Calculated properties

Compound  Space group  Method  dNN(Cu–Se) [Å]  dNN(Te–Se) [Å]
CuTeSe2  Cm  r²SCAN+rVV10  2.35  2.56